With r2SCAN, we obtain for La2YMgFe [No. 123] a lanthanum 5d density of states at the Fermi energy per eV per lanthanum atom of 1.03, a lanthanum 4f density of states at the Fermi energy per eV per lanthanum atom of 0.17, an yttrium 4d density of states at the Fermi energy per eV per yttrium atom of 1.28 and an iron 3d density of states at the Fermi energy per eV per iron atom of 0.76.